r2SCAN+rVV10 and r2SCAN gives SiSb (space group C2/m, monoclinic) an electron Fröhlich parameter α$_{e}$ of 0.031, an electron polaron binding energy of 0.65 meV, an α$_{h}$ of 0.038, a polaron binding energy E$_{p}$ (holes) of 0.74 meV and an average longitudinal optical (LO) phonon energy of 20 meV.
DFT-r2SCAN predicts that InP$_{4}$N$_{7}$ (space group Pmn2$_{1}$, orthorhombic) has an electron Fröhlich parameter α$_{e}$ of 2.55, an electron polaron binding energy of 123 meV, an effective mass of the electron polaron of 1.3 m_0, an α$_{h}$ of 3.97, a polaron binding energy E$_{p}$ (holes) of 195 meV and an average longitudinal optical (LO) phonon energy of 47 meV.